Calculated properties

ScGaAl2O6 (No. 164), substitutional Cl on the O site (next to 1 Al and 3 Ga), 16.7% Cl / PBE0 / calculated HOMO-LUMO gap: 0.000 eV